## Rh2Sn2Ti (space group No. 59)
r2SCAN results
electrons per atom (filled shells, Sn 5p): 2.7
band centre from the Fermi level (filled shells, Sn 5p): -3.71 eV

## Al2S8Zn5 (space group No. 119)
r2SCAN results
electrons per atom (filled shells, Zn 3d): 10
band centre from the valence band top (filled shells, Zn 3d): -6.19 eV
electrons per atom (filled shells, Al 3p): 1.6
electrons per atom (filled shells, S 3p): 5.0
band centre from the valence band top (filled shells, S 3p): -2.58 eV

## Zr6RhN (space group P-1)
r2SCAN results
electrons per atom (filled shells, Zr 4d): 2.9
band centre from the Fermi level (filled shells, Zr 4d): -1.83 eV
electrons per atom (filled shells, Rh 4d): 8.3
band centre from the Fermi level (filled shells, Rh 4d): -3.17 eV
electrons per atom (filled shells, N 2p): 4.1
band centre from the Fermi level (filled shells, N 2p): -4.99 eV

## GePd2Sm (space group No. 62)
r2SCAN results
electrons per atom (filled shells, Ge 4p): 3.0
band centre from the Fermi level (filled shells, Ge 4p): -3.41 eV